Calculated properties

NaCl-type HgO, started as I4/mmm
functional: RPA@r²SCAN
remark: doubtful: it includes the strain energy of another functional's geometry
ΔE relative to the B1 phase: -0.11 meV atom⁻¹